According to DFT (PBEsol), LiIn2Se3I (Cm, no. 8) has a volume of the conventional unit cell of 411.5 Å³ and a number of formula units Z of 2. According to DFT (PBE), NaIn2Sn (P4/mmm, no. 123) has a unit-cell volume (4 atoms) of 106.1 Å³. At the PET-OMat-S (machine-learned potential) level, CoP2O6 (P-31m, no. 162) (remark: not the ground state) shows a volume of the conventional unit cell of 80.73 Å³, a number of atoms in the cell of 9 and a volume per atom of 8.970 Å³. At the DFT (PBE) level, SrInAl (Pnma, no. 62) shows a conventional cell volume of 333.0 Å³ and a number of atoms in the cell of 12.